Simulation summary

Within DFT (r2SCAN), rutile TiO₂ (space group P4₂/mnm, no. 136) is found to have a cell volume (6 atoms) of 62.40 Å³.
rhombohedral Zn₇S₂Se₃Te₂ (space group R3m, no. 160) was studied in DFT (r2SCAN), where its cell volume (hexagonal axes) equals 983.4 Å³, its number of formula units Z equals 3 and its volume per atom equals 23.41 Å³.
Within DFT (r2SCAN), tetragonal Ag-Au-Sn compound AgAuSn₂ (space group P4/mmm, no. 123) is found to have a cell volume of 86.65 Å³ and a number of formula units Z of 1.
Within DFT (r2SCAN), monoclinic scandium selenide ScSe₂ (space group C2/m, no. 12) is found to have a cell volume of 293.6 Å³ and a number of formula units Z of 4.
Within DFT (PBE), rhombohedral sodium vanadium nitride NaVN₂ (space group R3̄m, no. 166) is found to have a cell volume (hexagonal axes, Z = 3) of 124.7 Å³ and a volume per atom of 10.39 Å³.
monoclinic cesium thallium arsenide Cs₆TlAs₃ (space group P2₁/m, no. 11) was studied in r2SCAN+rVV10, where its cell volume (Z = 2) equals 788.4 Å³.
BaTaO3 (space group Pm-3m) was studied in DFT (r2SCAN), where its cell volume equals 68.50 Å³ and its number of formula units Z equals 1.
Fe6PbSi (space group R-3m) was studied in LAK (remark: doubtful), where its cell volume (hexagonal axes, 24 atoms) equals 340.0 Å³.
Ti6ZnGa (space group Pm-3) was studied in SOGGA, where its cell volume (Z = 1) equals 123.7 Å³ and its volume per atom equals 15.46 Å³.
Within rev-vdW-DF2, SrAg2GaIn (space group Imm2) is found to have a cell volume (10 atoms) of 235.5 Å³ and a volume per atom of 23.55 Å³.
cubic calcium oxide CaO (space group Pm3̄m, no. 221) was studied in SevenNet-0 (machine-learned potential), where its cell volume equals 25.42 Å³ and its number of formula units Z equals 1.
tetragonal Nb-Cr-Fe compound Nb₅Cr₄Fe (space group P4/mmm, no. 123) was studied in SevenNet-l3i5 (machine-learned potential), where its cell volume equals 148.3 Å³ and its number of atoms in the cell equals 10.
orthorhombic tantalum boride TaB (space group Cmcm, no. 63) was studied in DFT (r2SCAN), where its cell volume (8 atoms) equals 89.82 Å³.
Sc5Ge3 (space group P63/mcm) was studied in MACE-MPA-0 (a learned potential that was trained on PBE), at its own relaxed structure and not DFT's, where its cell volume (16 atoms) equals 325.1 Å³ and its volume per atom equals 20.32 Å³.
orthorhombic radium iron nitride RaFeN₃ (space group Cmcm, no. 63) was studied in DFT (r2SCAN), where its cell volume equals 320.6 Å³ and its number of atoms in the cell equals 20.
trigonal CSi₃O₈ (space group P3m1, no. 156) was studied in MACE-MPA-0 (machine-learned potential), where its cell volume equals 183.9 Å³ and its number of formula units Z equals 1.
monoclinic Ba-Ga-Al compound Ba₄Ga₂Al₃ (space group C2/m, no. 12) was studied in DFT (r2SCAN), where its cell volume equals 586.4 Å³ and its number of atoms in the cell equals 18.
Within DFT (PBEsol), monoclinic strontium hafnium carbide SrHfC₄ (space group C2/m, no. 12) is found to have a cell volume of 160.9 Å³ and a number of atoms in the cell of 12.
tetragonal barium rhodium phosphide BaRh₄P₂ (space group P4₂/mnm, no. 136) was studied in DFT (r2SCAN), where its cell volume (Z = 2) equals 228.8 Å³ and its volume per atom equals 16.34 Å³.
cubic Hg-Zn compound Hg₃Zn (space group Fm3̄m, no. 225) was studied in DFT (PBEsol), where its cell volume equals 345.7 Å³ and its number of formula units Z equals 4.
Within hybrid DFT (HSE06), tetragonal Ga-Al-Bi compound Ga₂Al₃Bi₅ (space group I4̄m2, no. 119) is found to have a cell volume of 641.6 Å³ and a number of formula units Z of 2.
Within PET-MAD-S 1.6 (machine-learned potential), rhombohedral silver gallium sulfide AgGaS₂ (space group R3m, no. 160) is found to have a cell volume (hexagonal axes, Z = 3) of 228.1 Å³ and a volume per atom of 19.01 Å³.
Within DFT (r2SCAN), monoclinic Y₃ScGeBiTe₂ (space group Pm, no. 6) is found to have a cell volume (Z = 1) of 225.6 Å³.
Within rev-vdW-DF2, WSn2S4Se2 (space group P-6m2) is found to have a cell volume (Z = 1) of 204.2 Å³ and a volume per atom of 22.69 Å³.